Computed values

Compound & Symmetry & Theory & Remark & Zn$_{3}$AsCl$_{3}$–Zn$_{3}$AsBr$_{3}$ mixing energy (Pm endmembers as reference) [meV/atom] \\
\hline
AsBrCl$_{2}$Zn$_{3}$ & Pm, no. 6 & HSE06 & doubtful: it includes the strain energy of another functional's geometry & 6.424 \\